{"compound": "PdS", "space_group": "P63/mmc", "system": "on the lattice of NiS", "method": "HSE06", "computed energy band gap [eV]": 0.0, "lab value": "unstrained PdS (P42/m): band gap = 1.6 eV"}
{"compound": "2H-Ag", "system": "biaxial ε∥ = +0.5%, (0001) plane", "method": "PET-MAD-S 1.6 (machine-learned potential)", "lowest optical phonon frequency at Γ (imaginary shown as negative) [cm-1]": 67.57}